{"formula": "ZrGe2", "sg": "Cmcm", "xc": "MACE-MPA-0 (machine-learned potential)", "volume of the unit cell (12 atoms) [Å³]": 218.6, "volume per atom [Å³]": 18.22}